Simulation summary

| formula | case | method | lowest Γ-point phonon frequency excluding acoustic modes (imaginary reported as negative) [cm-1] |
|---|---|---|---|
| δ-TiH2 | [110] axis strained by +2%, remaining dimensions unchanged | DFT-LDA | 1115 |